## Co$_{7}$Cu$_{3}$ (P3m1)
DFT (r2SCAN) results
near-Fermi-level density of states (DOS, window half-width ≈ 0.4 eV): 0.669 states/eV per atom
DOS spin polarization near E$_{F}$: -59.15 %
largest local magnetic moment (spin contribution): 1.863 μB